## a-Si0.71Mg0.29O1.71
r2SCAN+rVV10 results
remark: a learned potential made the glass
optical relative permittivity ε_opt: 2.37
relative permittivity εr (static): 5.51